Formula & Symmetry & Functional & Result \\
\hline
Li3Bi & P63/mmc & PBE & unit cell volume (Z = 2) 169.0 Å³; volume per atom 21.13 Å³ \\
ScIn$_2$N$_3$ & P3m1, trigonal & PET-OMAD-S (machine-learned potential) & unit cell volume (Z = 1) 90.29 Å³ \\
RaSrF$_2$ & R$\bar{3}$m, rhombohedral & r2SCAN+rVV10 & unit cell volume (hexagonal axes, Z = 3) 357.0 Å³; volume per atom 29.75 Å³ \\
Nb$_8$FeCoSi$_2$ & P422, tetragonal & r2SCAN & unit cell volume (12 atoms) 191.2 Å³; volume per atom 15.94 Å³ \\